Calculated properties

PBEsol+D3 run on Rb2CsSbF6 [R3] finished: formation enthalpy = -2.88 eV atom⁻¹
rev-vdW-DF2 run on AsTeCl [P63mc] finished: formation enthalpy = -0.41 eV atom⁻¹